Calculated properties

With r²SCAN, we obtain for Li2CaSn (Fm-3m) a sunlight absorbed by an opaque piece of 58 %, a daylight through a 10 nm film of 27 % and a mean interband ε2 from 800 to 2500 nm of 8.0.

With r²SCAN+rVV10, we obtain for C18H12FeN5O3 (P2_1) an energy above hull of 259 meV/atom, a cohesive energy of 5.34 eV/atom and a density of 1.75 g/cm³.

Calculations on C5H6MnN2O6 (P2_1/c) with r²SCAN+U+rVV10 shifted to the HSE06 gap yield a refractive index at 589 nm (at 14° from a) of 1.53, a refractive index at 589 nm (along b) of 1.83 and a refractive index at 589 nm (at 16° from c) of 1.85.

With GGA-PBEsol, we obtain for Cs2Li2Cd2Se3S (C2) a lowest optical phonon at the zone centre (negative if imaginary) of 46.24 cm⁻¹, a mean electronic relative permittivity of 5.207 and a long-wavelength refractive index (mean over directions) of 2.282.

Calculations on Im-3m Nb(100) on Fd-3m Y2Ti2O7(100) with r²SCAN+rVV10 yield a shortest distance across of 2.06 Å and an interface dipole of -0.876 eV.

Calculations on Ag4TeO4S (P2_13) with r²SCANh yield a calculated widest gap near the Fermi level of 1.824 eV and a calculated gap between filled and empty levels of 1.824 eV.

Calculations on Zr2NiAu (Amm2) with r²SCAN (remark: metallic, and in good metals electrons carry most of the heat) yield a bulk over shear modulus of 4.49, a longitudinal sound speed of 4.41 km/s, a transverse sound speed of 1.83 km/s, a mean sound speed of 2.07 km/s, a Debye temperature of 232 K and a minimum lattice thermal conductivity of 0.64 W/(m K).

Calculations on a neutral nickel-on-iron antisite (next to 4 Fe and 8 Ni) in CrFe5Ni6 (C2/m) (24-atom simulation cell) with GGA-PBEsol (remark: doubtful) yield a density of states within about 0.4 eV of the Fermi level of 0.979 states/eV per atom, a spin polarisation near the Fermi level of -31.75 %, a net spin moment of the cell of 24.85 μB and a largest spin moment on one atom of 2.543 μB.

Calculations on CsUZrTe5 (Pmma) with r²SCAN+rVV10 yield a quadrupole coupling size (Zr) of 25.2 MHz and a highest NQR line (Zr) of 7.53 MHz.

With r²SCAN+SOC, we obtain for the (10-10) surface of In2AlPAs2 (P-3m1) (13.4 Å film) a work function of 4.63 eV.

Calculations on SrPdCl6 (R-3) with GGA-PBEsol (remark: doubtful) yield a hole mass (harmonic mean over directions) of 2.400 m_e.

With r²SCAN with HSE06 band edges, we obtain for a tantalum-on-magnesium antisite in Mg2TaN3 (C2/m) (Wyckoff 2d, x = 0, y = 0.5, z = 0.5, most favourable chemical potentials for this defect) (remark: further charges may be stable) a formation energy with Fermi level at valence band top (charge +3) of -5.06 eV and a formation energy with Fermi level at valence band top (charge +2) of -2.95 eV.